formula	space group	theory	remark	result
Ga1 In2 Sr8	C2/m, monoclinic	r2SCAN meta-GGA	-	volume of the conventional unit cell (22 atoms) 886.4 Å³
Na4 O12 Pb2 Si3	R-3c, rhombohedral	r2SCAN meta-GGA	-	volume of the conventional unit cell (hexagonal axes, Z = 6) 1644 Å³
Pb4SnSe5	R-3m	DFT (PBEsol)	-	unit cell volume (hexagonal axes) 839.6 Å³; number of formula units Z 3; volume per atom 27.99 Å³
N4 Ta1 Zr4	I4/m, tetragonal	r2SCAN meta-GGA	-	volume of the conventional unit cell 232.9 Å³; number of formula units Z 2; volume per atom 12.94 Å³
Ba3Zr2S7	P42/mnm	r2SCANh	-	conventional cell volume 1288 Å³; number of formula units Z 4
CdSiP2	I-42d	r2SCAN meta-GGA	-	volume of the unit cell 339.9 Å³; number of atoms in the cell 16; volume per atom 21.24 Å³
Be2 Ca1 P2	P-3m1, trigonal	HSE06 hybrid DFT	-	unit cell volume 79.70 Å³; number of atoms in the cell 5; volume per atom 15.94 Å³
TaSbO5	Pm	MACE-MPA-0 (machine-learned potential)	doubtful	cell volume V (7 atoms) 99.66 Å³
Ag1 Ir1 O2	R-3m, rhombohedral	vdW-DF3-opt2	-	cell volume (hexagonal axes, 12 atoms) 160.3 Å³
Ta1 Ti1	Pm-3m, cubic	DFT (PBEsol)	-	volume of the unit cell (2 atoms) 33.78 Å³
F3 Fe1 K1	Pm-3m, cubic	DFT (PBE)	not the ground state	cell volume (5 atoms) 71.92 Å³; volume per atom 14.38 Å³
cubic Ag2O	Pn-3m, cubic	SevenNet-l3i5+D3(BJ) (machine-learned potential)	-	volume of the conventional unit cell (6 atoms) 109.7 Å³